Simulation summary

## LaPtAg2 (space group Cmcm)
DFT-r2SCAN results
Vzz(La): 7.87 ×10²¹ V/m²
unsigned quadrupole coupling constant (QCC) of La: 39.2 MHz
highest La NQR frequency: 8.31 MHz
Vzz(Ag): -1.74 ×10²¹ V/m²
ηQ(Ag): 0.80

## LuMo6Se8 (space group R-3)
DFT-r2SCAN results
Vzz(Lu): -21.2 ×10²¹ V/m²
ηQ(Lu): 0.00
unsigned quadrupole coupling constant (QCC) of Lu: 1786 MHz
highest Lu NQR frequency: 383 MHz
Vzz(Mo): 3.34 ×10²¹ V/m²
ηQ(Mo): 0.84

## Hf2Fe3Si4 (space group Cmce)
DFT-r2SCAN results
Vzz(Hf): 17.1 ×10²¹ V/m²
ηQ(Hf): 0.77
unsigned quadrupole coupling constant (QCC) of Hf: 1390 MHz
highest Hf NQR frequency: 279 MHz

## CaAu2Al (space group R-3m)
DFT-r2SCAN results
Vzz(Ca): -1.88 ×10²¹ V/m²
ηQ(Ca): 0.00
unsigned quadrupole coupling constant (QCC) of Ca: 1.85 MHz
highest Ca NQR frequency: 0.397 MHz
Vzz(Al): 3.47 ×10²¹ V/m²
ηQ(Al): 0.00

## Zr2Si (space group Pnma)
DFT-r2SCAN results
Vzz(Si): -1.88 ×10²¹ V/m²
ηQ(Si): 0.47

## Mg4IrGe (space group C2/c)
DFT-r2SCAN results
Vzz(Ge): 6.32 ×10²¹ V/m²
ηQ(Ge): 0.15
unsigned quadrupole coupling constant (QCC) of Ge: 29.9 MHz
highest Ge NQR frequency: 4.98 MHz

## Cs2RaBr4 (space group I-42d)
r²SCAN+rVV10 results
Vzz(Cs): -2.72 ×10²¹ V/m²
ηQ(Cs): 0.88
unsigned quadrupole coupling constant (QCC) of Cs: 0.226 MHz
highest Cs NQR frequency: 0.044 MHz
Vzz(Ra): 9.86 ×10²¹ V/m²
ηQ(Ra): 0.00

## RbLiSeO3·2H2O (space group P1)
DFT-r2SCAN results
Vzz(Rb): 4.51 ×10²¹ V/m²
ηQ(Rb): 0.52
unsigned quadrupole coupling constant (QCC) of Rb: 14.6 MHz
highest Rb NQR frequency: 7.60 MHz
Vzz(Li): 0.08 ×10²¹ V/m²
ηQ(Li): 0.55

## BaPbMgBr6 (space group P-31c)
r²SCAN+rVV10 results
Vzz(Ba): 0.79 ×10²¹ V/m²
ηQ(Ba): 0.00
unsigned quadrupole coupling constant (QCC) of Ba: 4.50 MHz
highest Ba NQR frequency: 2.25 MHz
Vzz(Pb): 4.76 ×10²¹ V/m²
ηQ(Pb): 0.00

## NaCuCdS2 (space group P3m1)
DFT-r2SCAN results
Vzz(Na): -0.169 ×10²¹ V/m²
ηQ(Na): 0.00
unsigned quadrupole coupling constant (QCC) of Na: 0.425 MHz
highest Na NQR frequency: 0.213 MHz
Vzz(Cu): 11.8 ×10²¹ V/m²
ηQ(Cu): 0.00

## Sc2PTe (space group P63/mmc)
DFT-r2SCAN results
Vzz(Te): 4.38 ×10²¹ V/m²
ηQ(Te): 0.00

## Mn(SO4)(OH)·2H2O (space group P21/c)
r²SCAN+U+rVV10 results
Vzz(S): 3.04 ×10²¹ V/m²
ηQ(S): 0.39
unsigned quadrupole coupling constant (QCC) of S: 5.10 MHz
highest S NQR frequency: 2.62 MHz

## BaAg2SiSe3S (space group P1)
r²SCAN+rVV10 results
Vzz(Ba): -3.55 ×10²¹ V/m²
ηQ(Ba): 0.44
unsigned quadrupole coupling constant (QCC) of Ba: 20.3 MHz
highest Ba NQR frequency: 10.4 MHz
Vzz(Si): -0.92 ×10²¹ V/m²
ηQ(Si): 0.71

## Ti6NiP2 (space group P-62m)
DFT-r2SCAN results
Vzz(Ni): 7.56 ×10²¹ V/m²
ηQ(Ni): 0.00
unsigned quadrupole coupling constant (QCC) of Ni: 29.6 MHz
highest Ni NQR frequency: 14.8 MHz
Vzz(P): 0.74 ×10²¹ V/m²
ηQ(P): 0.00

## Ca5CdPb3 (space group P63/mcm)
DFT-r2SCAN results
Vzz(Cd): -2.19 ×10²¹ V/m²
ηQ(Cd): 0.00
Vzz(Pb): -37.9 ×10²¹ V/m²
ηQ(Pb): 0.48

## AsOCl (space group P21/c)
r²SCAN+rVV10 results
Vzz(As): -25.2 ×10²¹ V/m²
ηQ(As): 0.02
unsigned quadrupole coupling constant (QCC) of As: 190 MHz
highest As NQR frequency: 94.8 MHz
Vzz(O): 12.1 ×10²¹ V/m²
ηQ(O): 0.54

## KCOF3 (space group P21/c)
DFT-r2SCAN results
Vzz(O): 11.9 ×10²¹ V/m²
ηQ(O): 0.07
unsigned quadrupole coupling constant (QCC) of O: 7.36 MHz
highest O NQR frequency: 2.20 MHz

## Y6As2PTe3 (space group C2/m)
r²SCAN+rVV10 results
Vzz(As): 0.85 ×10²¹ V/m²
ηQ(As): 0.57
unsigned quadrupole coupling constant (QCC) of As: 6.39 MHz
highest As NQR frequency: 3.36 MHz
Vzz(P): -0.38 ×10²¹ V/m²
ηQ(P): 0.64

## Ba3AgI2 (space group C2/m)
r²SCAN+rVV10 results
Vzz(Ag): -4.06 ×10²¹ V/m²
ηQ(Ag): 0.21

## RbEu2I5 (space group P21/c)
r²SCAN+rVV10 results
Vzz(Rb): 1.74 ×10²¹ V/m²
ηQ(Rb): 0.77
unsigned quadrupole coupling constant (QCC) of Rb: 5.61 MHz
highest Rb NQR frequency: 3.07 MHz

## Hg2W2O7 (space group P2/c)
DFT-r2SCAN results
Vzz(W): 13.1 ×10²¹ V/m²

## Fr2NaNpCl6 (space group Fm-3m)
r²SCAN+U results
Vzz(Fr): 0.32 ×10²¹ V/m²
ηQ(Fr): 0.00
Vzz(Na): 0.021 ×10²¹ V/m²
ηQ(Na): 0.00
unsigned quadrupole coupling constant (QCC) of Na: 0.052 MHz
highest Na NQR frequency: 0.026 MHz

## CaRuIrC2 (space group I-4m2)
DFT-r2SCAN results
Vzz(Ca): -2.45 ×10²¹ V/m²
ηQ(Ca): 0.00
unsigned quadrupole coupling constant (QCC) of Ca: 2.41 MHz
highest Ca NQR frequency: 0.517 MHz
Vzz(Ru): 9.34 ×10²¹ V/m²
ηQ(Ru): 0.00

## SrCaIrO6 (space group P-31c)
DFT-r2SCAN results
Vzz(Sr): -0.23 ×10²¹ V/m²
ηQ(Sr): 0.00
unsigned quadrupole coupling constant (QCC) of Sr: 1.70 MHz
highest Sr NQR frequency: 0.283 MHz
Vzz(Ca): 1.67 ×10²¹ V/m²
ηQ(Ca): 0.00